Simulation summary

Calculations on IrPt2Al3 (P4/mmm) with r²SCAN yield a mean Bader atomic volume of iridium of 23.7 Å³, a mean Bader atomic volume of platinum of 23.3 Å³ and a mean Bader atomic volume of aluminum of 4.8 Å³. Calculations on C₁₂H₁₀Br₂N₂ (P2₁/c) with r²SCAN+rVV10 yield a mean Bader atomic volume of carbon of 9.9 Å³, a mean Bader atomic volume of hydrogen of 6.1 Å³, a mean Bader atomic volume of nitrogen of 15.9 Å³ and a mean Bader atomic volume of bromine of 34.1 Å³.